Calculated properties

## Ti4MoBi2 (I4/mcm)
r2SCAN results
bulk modulus B_0: 79 GPa